Calculated properties

Q: What does r²SCAN give for TmLu₂Fe₉ [R3̄m, rhombohedral] (remark: 4f moments left out)?
A: The magnetic moment per formula unit is 19.49 μB.

Q: What does r²SCAN give for NiF₃ [R3̄, rhombohedral]?
A: The magnetic moment per formula unit is 1.0 μB.

Task: estimate the r²SCAN result for Ir₂O₂F₃ [Imm2, orthorhombic] (remark: the magnetic order is undecided).
Answer: magnetic moment per formula unit 0.98 μB

Task: estimate the HSE06 result for BaCaMn₂O₅ [P4/mmm, tetragonal] (remark: not the ground state).
Answer: magnetic moment per formula unit 8.00 μB

Q: What does r²SCAN give for BaMnAl₄ [Pmma, orthorhombic]?
A: The magnetic moment per formula unit is 0.00 μB.

Q: What does r²SCAN give for MnNi₂S₆ [C2/m, monoclinic] (remark: other calculations of this phase find no net moment)?
A: The magnetic moment per formula unit is 3.00 μB.

Task: estimate the r2SCAN+rVV10 result for TiPtGa [P6₃/mmc, hexagonal].
Answer: magnetic moment per formula unit 0.00 μB

Task: estimate the r²SCAN result for KBaSb2O6 [Fm-3m].
Answer: magnetic moment per formula unit 0.00 μB

Task: estimate the r2SCAN+U result for Cr2UO6 [P-31m].
Answer: magnetic moment per formula unit 0.00 μB

Q: What does r²SCAN give for Mn₂IrPd₄Zn₅ [P4/mmm, tetragonal]?
A: The magnetic moment per formula unit is 0.00 μB.

Task: estimate the mBEEF result for MgNbCo₂ [P4/mmm, tetragonal] (remark: other calculations of this phase find no net moment).
Answer: magnetic moment per formula unit 1.61 μB

Q: What does TM give for CoNiAg2 [P-6m2] (remark: another spin order may be lower)?
A: The magnetic moment per formula unit is 2.11 μB.

Task: estimate the r²SCAN result for SrLaSnSbO₇ [Imma, orthorhombic].
Answer: magnetic moment per formula unit 0.00 μB

Q: What does r2SCAN+rVV10 give for Cr₂Mo₂Te₅ [C2/m, monoclinic] (remark: the magnetic order is undecided)?
A: The magnetic moment per formula unit is 0.00 μB.

Task: estimate the TM result for Fe₂Ni₂Tl [R3̄m, rhombohedral] (remark: another spin order may be lower).
Answer: magnetic moment per formula unit 6.27 μB

Q: What does r2SCAN+D3(BJ) give for MoVS₃Te [P3m1, trigonal] (remark: another spin order may be lower)?
A: The magnetic moment per formula unit is 0.91 μB.

Task: estimate the r²SCAN result for RbTlV₂O₆ [Pm, monoclinic].
Answer: magnetic moment per formula unit 0.00 μB

Task: estimate the r²SCAN result for CoMnSe₂ [Cm, monoclinic].
Answer: magnetic moment per formula unit 2.0 μB

Task: estimate the LDA result for Co₁₀Ag₃Pd [Pm, monoclinic] (remark: another spin order may be lower).
Answer: magnetic moment per formula unit 16.80 μB

Q: What does LDA give for TiCrIr₆ [P4/mmm, tetragonal]?
A: The magnetic moment per formula unit is 0.37 μB.

Task: estimate the r²SCAN result for orthorhombic perovskite BaPuO₃ (remark: the magnetic order is undecided).
Answer: magnetic moment per formula unit 4.0 μB

Q: What does r2SCAN+U give for Fe₂TiO₄ [P2/c, monoclinic]?
A: The magnetic moment per formula unit is 0.00 μB.

Task: estimate the r²SCAN result for MgZnSb₄ [Pc, monoclinic].
Answer: magnetic moment per formula unit 0.00 μB

Q: What does r²SCAN give for ErThCo [P2₁/m, monoclinic] (remark: 4f moments left out)?
A: The magnetic moment per formula unit is 0.00 μB.

Task: estimate the r2SCAN+U result for MgMn₂(BO₃)₂ [R3̄, rhombohedral].
Answer: magnetic moment per formula unit 0.00 μB

Task: estimate the PBEsol result for AgErS₂ [R3̄m, rhombohedral] (remark: another spin order may be lower).
Answer: magnetic moment per formula unit 2.91 μB

Q: What does HSEsol give for CoAuAg2 [R3m] (remark: another spin order may be lower)?
A: The magnetic moment per formula unit is 1.95 μB.

Q: What does r²SCAN give for Cu₄CdFeIn₂Te₈ [P4̄, tetragonal] (remark: the magnetic order is undecided)?
A: The magnetic moment per formula unit is 4.04 μB.

Task: estimate the r2SCAN+U result for CaYNiF₇ [P2₁, monoclinic].
Answer: magnetic moment per formula unit 0.00 μB

Task: estimate the r²SCAN result for AlGeAsO6 [P42nm].
Answer: magnetic moment per formula unit 0.00 μB

Q: What does LDA give for V₂SnMoO₈ [Immm, orthorhombic] (remark: another spin order may be lower)?
A: The magnetic moment per formula unit is 3.26 μB.

Q: What does r²SCAN give for Li₇Fe₄S₈ [Cm, monoclinic]?
A: The magnetic moment per formula unit is 1.00 μB.